| Crystal | Symmetry | System | Theory | Result |
|---|---|---|---|---|
| TaV2S3Se3 | Cm | same cell size and shape as TaMo2S3Se3 | PBEsol+DMFT | electronic specific heat coefficient 36.747 mJ/(mol K²) |
| Ir5Rh | P4/mmm | - | PBEsol+DMFT | electronic specific heat coefficient 13.602 mJ/(mol K²) |
| Si2S3O | C2 | - | PET-OMAD-S (machine-learned potential) | mean linear expansion coefficient α at 300 K 7.875 10⁻⁶/K; Grüneisen parameter at 300 K 0.408; isobaric heat capacity Cp at T = 300 K 115.68 J/(mol K); entropy at 298.15 K 129.12 J/(mol K) |
| cesium magnesium hydride (Cs2MgH4) | I4/mmm | - | r²SCAN | Cv(50 K) 42.0 J/(mol K); Cv(100 K) 60.9 J/(mol K); Cv(200 K) 84.7 J/(mol K); Cv(298 K) 109.2 J/(mol K); Cv(600 K) 149.1 J/(mol K); Cv(1000 K) 164.5 J/(mol K) |
| IrO2F | Cc | - | r²SCAN | hull distance 54 meV per atom; cohesive energy Ec 4.44 eV atom⁻¹; D(EF) 0.14 per eV per atom; unrenormalized Sommerfeld coefficient γ0 1.36 mJ/(mol K²); crystallographic density Dx 8.79 g/cc; E_form (SOC) -1.043 eV atom⁻¹ |
| barium lanthanum silver oxide (BaLaAgO3) | P21/m | - | r²SCAN | entropy of lattice vibrations at 50 K 30.6 J/(mol K); entropy of lattice vibrations at 100 K 74.4 J/(mol K); entropy of lattice vibrations at 200 K 143.4 J/(mol K); entropy of lattice vibrations at 298 K 193.2 J/(mol K); entropy of lattice vibrations at 600 K 291.0 J/(mol K); entropy of lattice vibrations at 1000 K 366.0 J/(mol K) |
| Ti6Si2BC | C2/m | - | PBEsol+DMFT | electronic specific heat coefficient 18.44 mJ/(mol K²) |
| intermetallic Pd2Pt2Ni3 | Cmmm | same cell size and shape as Co2Pt2Ni3 | PBEsol+DMFT | electronic specific heat coefficient 60.949 mJ/(mol K²) |